Simulation summary

When rhombohedral Sc2CuAl3 (space group R-3m) is calculated with MACE-MPA-0 (machine-learned potential), the unit cell volume (hexagonal axes, Z = 3) is 312.3 Å³. When rhombohedral LiHgAs2O6 (space group R-3) is calculated with r2SCAN+rVV10, the unit cell volume (hexagonal axes, Z = 6) is 747.6 Å³. When monoclinic TiSb2S5 (space group C2/m) is calculated with vdW-DF-cx, the unit cell volume (Z = 2) is 381.0 Å³ and the volume per atom is 23.81 Å³. We ran DFT-PBEsol on CaAlAsO (space group P63mc) and found that its unit cell volume (Z = 2) is 146.3 Å³ and its volume per atom is 18.29 Å³. When Th2ZrS6 (space group P-62m) is calculated with r2SCAN+rVV10, the unit cell volume (9 atoms) is 185.5 Å³. When tetragonal EuV2Os4Si2 (space group I4/mmm) is calculated with DFT-r2SCAN, the unit cell volume is 282.4 Å³ and the number of atoms in the cell is 18. We ran DFT-r2SCAN on hexagonal GaHf3N2 (space group P6_3/mmc) and found that its unit cell volume is 169.0 Å³, its number of atoms in the cell is 12 and its volume per atom is 14.08 Å³. We ran DFT-r2SCAN on tetragonal Zr8Sn (space group I4/mmm) and found that its unit cell volume (Z = 2) is 412.6 Å³. When trigonal Pb3Ge2Si (space group P3m1) is calculated with DFT (LDA), the unit cell volume (6 atoms) is 172.5 Å³. When BaTe2O7 (space group Cmcm) is calculated with DFT-r2SCAN, the unit cell volume is 535.2 Å³, the number of formula units Z is 4 and the volume per atom is 13.38 Å³. We ran DFT-r2SCAN on cubic BiCu3Ni4O12 (space group Im-3) and found that its unit cell volume (Z = 2) is 373.2 Å³. We ran PET-OMat-S (machine-learned potential) on tetragonal PdNi3Ge2 (space group P4mm) and found that its unit cell volume (6 atoms) is 79.16 Å³.